Simulation summary

Ti₃O₃N₂ [Cm] was studied in DFT (r2SCAN) (remark: signs depend on the cell's orientation), where its r62 equals 5.13 pm/V, its r11 equals 4.23 pm/V, its r33 equals 3.91 pm/V, its r53 equals -3.62 pm/V, its r23 equals 3.01 pm/V and its r21 equals 2.70 pm/V.
Within r2SCAN and r2SCAN+rVV10, Sb₄Se₃S₃ [Pmc2₁] (remark: signs depend on the cell's orientation) is found to have a r42 of 3.01 pm/V, a r51 of 2.57 pm/V, a r23 of 0.42 pm/V, a r33 of 0.39 pm/V and a r13 of -0.04 pm/V.
CuInSiS4 [I-4] was studied in DFT (r2SCAN) (remark: signs depend on the cell's orientation), where its r51 equals -4.50 pm/V, its r13 equals -4.20 pm/V, its r63 equals -2.87 pm/V and its r41 equals -2.54 pm/V.
Te2SeO7 [Pmn21] was studied in r2SCAN and r2SCAN+rVV10 (remark: signs depend on the cell's orientation), where its r33 equals 6.20 pm/V, its r51 equals 4.99 pm/V, its r23 equals -1.85 pm/V, its r13 equals 1.22 pm/V and its r42 equals -1.11 pm/V.
Within r2SCAN and r2SCAN+rVV10, Ge₂Se₃S [Cm] (remark: signs depend on the cell's orientation) is found to have a r53 of 0.07 pm/V, a r21 of -0.07 pm/V, a r13 of -0.03 pm/V and a r62 of -0.01 pm/V.